Within r2SCAN+rVV10, diplatinum silicide (Fm$\bar{3}$m) is found to have a cell volume V of 183.2 Å³, a number of formula units Z of 4 and a volume per atom of 15.27 Å³.
Within r2SCAN+rVV10, Ta2CN (Cmc21) is found to have a cell volume V (16 atoms) of 176.5 Å³.